When Ba6As3IBr2 (C2/m) is calculated with r2SCAN+rVV10, the principal EFG component Vzz at the I site is -3.47 ×10²¹ V/m², the EFG asymmetry parameter η at the I site is 0.32, the I NQCC (absolute value) is 57.8 MHz, the max. NQR freq. (I) is 17.0 MHz, the principal EFG component Vzz at the Br site is -1.43 ×10²¹ V/m² and the EFG asymmetry parameter η at the Br site is 0.24.
We ran r2SCAN+rVV10 on C12H12N4S2 (P2_1/c, no. 14) and found that its principal EFG component Vzz at the S site is -21.3 ×10²¹ V/m², its EFG asymmetry parameter η at the S site is 0.84, its S NQCC (absolute value) is 35.8 MHz and its max. NQR freq. (S) is 19.9 MHz.
We ran r²SCAN on Sr2Pd4Sn3Bi (P-4m2, no. 115) and found that its principal EFG component Vzz at the Sr site is -0.91 ×10²¹ V/m², its EFG asymmetry parameter η at the Sr site is 0.56, its Sr NQCC (absolute value) is 6.70 MHz, its max. NQR freq. (Sr) is 1.09 MHz, its principal EFG component Vzz at the Bi site is -44.0 ×10²¹ V/m² and its EFG asymmetry parameter η at the Bi site is 0.00.
When ZnCrTi(PO4)3 (R3c) is calculated with r2SCAN+U, the principal EFG component Vzz at the Zn site is -2.42 ×10²¹ V/m², the EFG asymmetry parameter η at the Zn site is 0.00, the Zn NQCC (absolute value) is 7.14 MHz, the max. NQR freq. (Zn) is 2.14 MHz, the principal EFG component Vzz at the Cr site is 0.69 ×10²¹ V/m² and the EFG asymmetry parameter η at the Cr site is 0.00.
When Y2Pd3 (Cmce, no. 64) is calculated with r²SCAN, the principal EFG component Vzz at the Y site is -3.23 ×10²¹ V/m² and the EFG asymmetry parameter η at the Y site is 0.37.
When gadolinium orthoferrite (GdFeO3) is calculated with r2SCAN+U, the principal EFG component Vzz at the Gd site is -14.3 ×10²¹ V/m², the EFG asymmetry parameter η at the Gd site is 0.22, the Gd NQCC (absolute value) is 440 MHz, the max. NQR freq. (Gd) is 222 MHz, the principal EFG component Vzz at the Fe site is 1.29 ×10²¹ V/m² and the EFG asymmetry parameter η at the Fe site is 0.63.
When Fr2TiTe3O12 (R-3m, no. 166) is calculated with r²SCAN, the principal EFG component Vzz at the Fr site is -0.31 ×10²¹ V/m², the EFG asymmetry parameter η at the Fr site is 0.00, the principal EFG component Vzz at the Ti site is -2.20 ×10²¹ V/m², the EFG asymmetry parameter η at the Ti site is 0.00, the Ti NQCC (absolute value) is 13.1 MHz and the max. NQR freq. (Ti) is 2.81 MHz.
We ran r²SCAN on BaNiRhZn (R3m, no. 160) and found that its principal EFG component Vzz at the Ba site is -13.1 ×10²¹ V/m², its EFG asymmetry parameter η at the Ba site is 0.00, its Ba NQCC (absolute value) is 74.5 MHz, its max. NQR freq. (Ba) is 37.3 MHz, its principal EFG component Vzz at the Ni site is 0.04 ×10²¹ V/m² and its principal EFG component Vzz at the Rh site is 5.32 ×10²¹ V/m².
When KCo2Se3 (P2_1/m, no. 11) is calculated with r²SCAN, the principal EFG component Vzz at the K site is -1.51 ×10²¹ V/m², the EFG asymmetry parameter η at the K site is 0.75, the K NQCC (absolute value) is 2.21 MHz and the max. NQR freq. (K) is 1.20 MHz.
We ran r²SCAN on CaScZn10 (Pmmm, no. 47) and found that its principal EFG component Vzz at the Ca site is 1.01 ×10²¹ V/m², its EFG asymmetry parameter η at the Ca site is 0.44, its Ca NQCC (absolute value) is 1.00 MHz, its max. NQR freq. (Ca) is 0.210 MHz, its principal EFG component Vzz at the Sc site is 1.51 ×10²¹ V/m² and its EFG asymmetry parameter η at the Sc site is 0.45.
We ran r2SCAN+rVV10 on TlIn2Br4 (C2/m, no. 12) and found that its principal EFG component Vzz at the Tl site is -11.9 ×10²¹ V/m² and its EFG asymmetry parameter η at the Tl site is 0.21.
We ran r2SCAN+rVV10 on Rb3Y3TiSe8 (R-3m, no. 166) and found that its principal EFG component Vzz at the Rb site is -6.23 ×10²¹ V/m², its EFG asymmetry parameter η at the Rb site is 0.24, its Rb NQCC (absolute value) is 20.1 MHz, its max. NQR freq. (Rb) is 10.1 MHz, its principal EFG component Vzz at the Y site is 2.34 ×10²¹ V/m² and its EFG asymmetry parameter η at the Y site is 0.31.
We ran r2SCAN+rVV10 on CoVTe4 (P2/m, no. 10) and found that its principal EFG component Vzz at the Co site is 2.41 ×10²¹ V/m², its EFG asymmetry parameter η at the Co site is 0.53, its Co NQCC (absolute value) is 24.5 MHz, its max. NQR freq. (Co) is 5.10 MHz, its principal EFG component Vzz at the V site is 4.07 ×10²¹ V/m² and its EFG asymmetry parameter η at the V site is 0.72.
We ran r2SCAN+rVV10 on BaAg2Bi2 (P4/nmm, no. 129) and found that its principal EFG component Vzz at the Ba site is 2.53 ×10²¹ V/m², its EFG asymmetry parameter η at the Ba site is 0.00, its Ba NQCC (absolute value) is 14.4 MHz and its max. NQR freq. (Ba) is 7.21 MHz.
We ran r2SCAN+U+rVV10 on Tl3VBr6 (P2_1/c, no. 14) and found that its principal EFG component Vzz at the V site is 6.91 ×10²¹ V/m², its EFG asymmetry parameter η at the V site is 0.29, its V NQCC (absolute value) is 8.69 MHz and its max. NQR freq. (V) is 1.85 MHz.
When CuNi2Se4 (Cmmm, no. 65) is calculated with r²SCAN, the principal EFG component Vzz at the Cu site is -0.95 ×10²¹ V/m², the EFG asymmetry parameter η at the Cu site is 0.47, the Cu NQCC (absolute value) is 5.06 MHz and the max. NQR freq. (Cu) is 2.62 MHz.